DFT results

crystal & space group & theory & result \\
\hline
Ti2FePdBi2 & I-42d & r2SCAN + SOC & orbital moment μ$_{L}$ of Ti for spins parallel to the c axis -0.005 Bohr magnetons; orbital moment μ$_{L}$ of Fe for spins parallel to the c axis 0.063 Bohr magnetons; orbital moment μ$_{L}$ of Pd for spins parallel to the c axis 0.007 Bohr magnetons; orbital moment of Ti for a-axis magnetisation -0.006 Bohr magnetons; orbital moment of Fe for a-axis magnetisation 0.062 Bohr magnetons; orbital moment of Pd for a-axis magnetisation 0.006 Bohr magnetons \\
FeCoRhZn & F-43m & r2SCAN + SOC & orbital moment of Fe for a-axis magnetisation 0.046 Bohr magnetons; orbital moment of Co for a-axis magnetisation 0.056 Bohr magnetons; orbital moment of Rh for a-axis magnetisation 0.010 Bohr magnetons \\